First-principles data

DFT-PBEsol predicts that ordered K₁.₇₅Li₁.₂₅SbO₄ (P2) has a ⟨d⟩ from the Li site to its 2 NNs of 2.037 Å.